Simulation summary

* Hg0.5625Zn0.4375Se/Hg0.1875Mg0.8125Se on Hg0.1875Mg0.8125Se(110): HSE06 + spin-orbit coupling conduction band step from Hg0.5625Zn0.4375Se to Hg0.1875Mg0.8125Se 1.032 eV, valence band step from Hg0.1875Mg0.8125Se to Hg0.5625Zn0.4375Se 0.783 eV, calculated energy gap of Hg0.5625Zn0.4375Se 0.650 eV, calculated energy gap of Hg0.1875Mg0.8125Se 2.465 eV
* Rb2Ce2PaSe6 (C2/m): r2SCAN+rVV10 ΔE_hull 24 meV/atom, E_coh per atom 4.94 eV/atom, crystallographic density Dx 4.97 g/cc, formation energy per atom including spin-orbit coupling -1.896 eV/atom
* CdCo2O3 (P3m1): r2SCAN (remark: not the ground state) net magnetic moment μ 1.00 μB per atom
* Mg4Te3Se (P-4m2), positive charge carriers (holes): r2SCAN + spin-orbit coupling (S²σ/τ)_max at T = 300 K subject to abs(S) ≥ 100 μV/K 7.0 ×10¹⁰ W/(m K² s)
* L12 YbIn3: vdW-DF-cx speed of sound for longitudinal waves 3.34 km/s, S-wave velocity VS 1.91 km/s, θD 219 K
* HfZrO2Se2 (Pmm2): HSE06@PBE calculated band gap 1.82 eV
* baddeleyite-type NbNO (P21/c): r2SCAN+D3(BJ)-ATM formation energy -2.02 eV/atom
* Y5MgCu4 (P4/mmm): r2SCAN perceptual lightness L* 75, a* coordinate in CIELAB color space 0.00, CIELAB b* (+ yellow, − blue) 8, chroma in the CIE L*a*b* colour space 8
* karrooite (MgTi2O5) (Cmcm), (100) surface: PBEsol surface energy σ 0.90 J/m^2
* HgCdSe2 (P3m1), temperature: 300 K: r2SCAN+rVV10 heat-carrier mean free path (median) 5.8 nm, median velocity of the phonons responsible for heat conduction 1.2 km/s, median lifetime of heat-carrying phonons 4.6 ps
* ZnxCd1−xTe (x = 0.1) (P63mc), configurationally random alloy: HSE06 calculated band gap 1.66 eV [observed: Zn0.1Cd0.9Te (alloy, F-43m): band gap = 1.58 eV (single crystal, 300 K, grown from zone-refined precursors)]
* C12H13N3O6 (P21): r2SCAN+rVV10 energy offset between the first and second valence bands 0.00 eV
* Ge(110) with a Ti2Pd overlayer: r2SCAN with HSE06 band edges (remark: this method failed its lab check) φBn 0.50 eV, φBp 0.15 eV
* ZnGaAlO4 (Imma), Mg on Al's site: r2SCAN with HSE06 band edges (remark: further charges may be stable) transition level ε(0/-) measured from the VBM 0.92 eV, transition level ε(0/-) measured down from the CBM 4.18 eV
* Pb2NH (P-3m1): r2SCAN minimum optical phonon frequency ω_min at the Γ point (imaginary modes negative) -291.4 cm^-1
* Ca2CoPt3 (C2/m): PBEsol incompressibility 136 GPa